SnPd4Si3 (Pm, monoclinic) by r2SCAN meta-GGA => mean ε2 over 800–2500 nm (interband only, no Drude term) 22
Zr4GeC2Bi (P-6m2, hexagonal) by r2SCAN meta-GGA => mean ε2 over 800–2500 nm (interband only, no Drude term) 30